Au1 F6 Tl1 [R-3m, #166] by HSE06 -> theoretical band gap 2.30 eV
lithium tetrahydridoborate (LiBH4) [Pnma, #62] by rev-vdW-DF2 -> ΔE_f -0.34 eV atom⁻¹ [experiment: formation enthalpy -185 kJ/mol]
Mg3 Ni4 O8 [R-3m, #166] by r²SCAN -> volumetric mass density 5.06 g/cc, cohesion energy 4.97 eV atom⁻¹
half-Heusler NbCoSb by PET-OMAD-S (machine-learned potential) -> volume per atom 17.1 Å³/atom
B2 Fe2 Re1 Ta1 [Pmn21, #31] by r²SCAN -> volume per atom 10.6 Å³/atom
Cl1 F3 Sr2 [P-3m1, #164] by r²SCAN -> net spin moment 0.00 μB/atom
Ag3 In1 [P-3m1, #164] by GGA-PBEsol -> N(E) within ~0.2 eV of E_F 0.299 states/eV per atom, average electron speed at the Fermi level 10.70 10⁵ m/s, direction-averaged Drude plasma frequency 8.178 eV, ω_p (basal plane) 8.147 eV, Drude plasma frequency for light polarized along c 8.239 eV, mean ρ_0 × λ over crystal directions 9.576 10⁻¹⁶ Ω m²
Cs4CoNiP4 [C2/m] by r2SCAN+rVV10 -> volumetric mass density 4.41 g/cc, energy relative to the most stable decomposition products 41 meV/atom, cohesion energy 3.26 eV atom⁻¹
Li2ZnSe2 [P2/m] by r²SCAN (remark: without LO-TO splitting) -> highest-frequency Γ mode without LO–TO splitting 385 cm-1
Al5 Rh1 W2 [P4/mmm, #123] by PET-OMat-S (machine-learned potential) -> lowest zone-center optical phonon frequency (negative if imaginary) 73.12 cm-1
BaLa2O4 [Pnma] by DD-r2SCANH with spin-orbit coupling -> minimum direct energy gap less the fundamental gap with the dielectric-dependent hybrid DD-r²SCANH 0.12 eV
Ag2ZrCl6 [P-31m], ion: Ag, by: vacancy by the learned potential PET-MAD (on structures that it relaxed and DFT didn't) -> silver vacancy migration energy E_m (machine-learning interatomic potential) 0.29 eV, Ag vacancy migration barrier for 3D diffusion (machine-learning potential) 0.34 eV
anhydrous beryllium sulfate (BeSO4) [Cc, #9] by GW (G₀W₀@r2SCAN) -> theoretical band gap 10.81 eV
ScNbSi2 [Pmc21] by GGA-PBE -> N(E) within ~0.4 eV of E_F 0.338 states/eV per atom
EuRhCu4 [P-6m2] by r²SCAN -> volumetric mass density 9.14 g/cc, energy relative to the most stable decomposition products 39 meV/atom, cohesion energy 4.05 eV atom⁻¹, density of states at the Fermi energy 0.87 per eV per atom
As1 Ir1 Sb1 [P21/c, #14] by r²SCAN -> volumetric mass density 10.81 g/cc, energy relative to the most stable decomposition products -30 meV/atom, cohesion energy 4.70 eV atom⁻¹ [experiment: density 11.04 g/cm³ (arsenopyrite, 298 K)]